r2SCAN run on LaTaO4 (space group Cmc21) finished: total magnetic moment = 0.00 μB per formula unit
r2SCAN run on ScPt6Be3 (space group P63mc) finished: total magnetic moment = 0.00 μB per formula unit
r2SCAN run on Ta7Al (space group Im-3m) finished: total magnetic moment = 0.00 μB per formula unit
r2SCAN+U run on CaCo(AsO₄)F (space group C2/c, #15) finished: total magnetic moment = 0.00 μB per formula unit
r2SCAN+U run on MnGa₄O₈ (space group C2/m, #12) finished: total magnetic moment = 3.00 μB per formula unit
r2SCAN run on LaRu (space group P63/mmc) finished: total magnetic moment = 0.00 μB per formula unit
r2SCAN run on In₂AlF₅ (space group P4/mmm, #123) finished: total magnetic moment = 0.00 μB per formula unit
optB86b-vdW run on FeCo₃Pt₂ (space group P2/m, #10) (remark: another spin order may be lower) finished: total magnetic moment = 8.37 μB per formula unit
r2SCAN+rVV10 run on BaBi₂O(BO₃)₂ (space group P6₃/m, #176) finished: total magnetic moment = 0.00 μB per formula unit
r2SCAN run on Pd₅Au₂Ga (space group I4/mmm, #139) (remark: the magnetic order is undecided) finished: total magnetic moment = 0.38 μB per formula unit
r2SCAN+rVV10 run on RbK3S4 (space group P-3m1) finished: total magnetic moment = 0.00 μB per formula unit
r2SCAN run on LiPaUO₆ (space group Pbcn, #60) finished: total magnetic moment = 0.00 μB per formula unit
r2SCAN+U run on Fe(SeO4)Cl (space group P4/nmm) finished: total magnetic moment = 0.00 μB per formula unit
HSE06+D3 run on chalcopyrite BeSiSb2 (space group I-42d) finished: total magnetic moment = 0.00 μB per formula unit
r2SCAN+rVV10 run on La₂FeRhTe₆ (space group P2₁/c, #14) finished: total magnetic moment = 3.28 μB per formula unit
r2SCAN+rVV10 run on Ta₅W₄ (space group I4/mmm, #139) finished: total magnetic moment = 0.00 μB per formula unit